With r2SCAN+rVV10, we obtain for Mo2SSe3 (P3m1) a formation energy of -0.8 eV per atom.

Calculations on V_Sn⁰ (site 2 of 4) in Sn4Cu5Au (P1) (30-atom supercell) with LDA yield a DOS near EF (about ±0.4 eV) of 0.347 states/eV per atom.

Calculations on CuRaAs (P6_3/mmc) with r2SCAN+rVV10 yield a cell volume per atom of 26 Å^3/atom.

With r2SCAN, we obtain for Ga4Ba (I4/mmm) a CIE 1976 lightness of 81, an a* (CIELAB colour) of 1, a CIELAB b* of -3 and a metric chroma C*ab of 4.

With r2SCAN, we obtain for Ir3MnLa2Ge4 (P-4m2) a cell volume per atom of 19 Å^3/atom.

With r2SCAN, we obtain for Sr2PdPt2 (Immm) a spectral position of the reflectivity minimum of 550 nm and a reflectance at the dip of 40 %.

With r2SCAN, we obtain for Cu2AuAlSe4 (I-42m) a zz component of the Cu electric-field-gradient tensor in its principal axis system of -0.37 ×10²¹ V/m², a copper electric field gradient (EFG) asymmetry parameter of 0.00, a modulus of the copper nuclear quadrupole coupling e²Qq/h of 1.96 MHz, a highest Cu NQR frequency of 0.982 MHz, a zz component of the Al electric-field-gradient tensor in its principal axis system of -0.56 ×10²¹ V/m² and an aluminum electric field gradient (EFG) asymmetry parameter of 0.00.

Calculations on Ta_In in TaInBa2O6 (Fm-3m) with r2SCAN with HSE06 band edges (remark: further charges may be stable) yield a number of unpaired spins in charge state -4 of 0.00.

Calculations on Tl3Nd2PmSe6 (C2/m) with r2SCAN+rVV10 (remark: 4f levels left out) yield a hull distance of 0.0 meV/atom, a crystal density of 6.96 g cm⁻³ and a ΔHf (incl. SOC) of -1.554 eV per atom.

With r2SCAN+rVV10, we obtain for C13H13CuKN2O3S (P-1) an O 2p electron count per atom (filled states) of 4.7, an O 2p-band center vs. VBM (occupied states) of -3.94 eV, a N 2p electron count per atom (filled states) of 3.7, a N 2p-band center vs. VBM (occupied states) of -4.50 eV, a H 1s electron count per atom (filled states) of 0.7 and a H 1s-band center vs. VBM (occupied states) of -5.48 eV.

With r2SCAN, we obtain for Cu3PdCa2Ge4 (P-4m2) a hyperbolic window width of 0.00 eV and a mean interband ε″ (800–2500 nm) of 33.

With r2SCAN + SOC, we obtain for conduction-band electrons in Bi2S3 (C2/m) (remark: The undoped crystal's own electrons and holes change the coefficient by 10 μV/K or more up to 10¹⁸ per cm³ at 600 K and up to 10¹⁹ at 900 K, and the second set's often at heavier doping and lower temperature too. Those values hang on the gap, and on giving electrons and holes the same relaxation time. r2SCAN usually makes a gap too narrow. HSE06 gives these bands a gap of 0.62 eV) a peak τ-scaled power factor σS²/τ at 300 K of 2.8 ×10¹⁰ W/(m K² s), a peak τ-scaled power factor σS²/τ at 600 K of 7.8 ×10¹⁰ W/(m K² s) and a peak τ-scaled power factor σS²/τ at 900 K of 13 ×10¹⁰ W/(m K² s).